AuMnSe4 (space group P2/m) | Meep, on r2SCAN | wire-grid extinction ratio at 365 nm: 22.7 dB | wire-grid transmittance at 365 nm: 66 %